V10Si6C (P-31m) was studied in r2SCAN meta-GGA, where its Js equals 0.037 T and its P(EF) equals 12 %.
Within r2SCAN meta-GGA, Ti4ZnAlO2 (P-6m2) (remark: metallic, and in good metals electrons carry most of the heat) is found to have a ratio of bulk to shear moduli (K/G) of 1.64, a vl of 7.55 km s⁻¹, a transverse sound velocity of 4.38 km s⁻¹, an average sound velocity of 4.86 km s⁻¹, a T_Debye of 618 K and a minimum phonon thermal conductivity of 1.7 W/mK.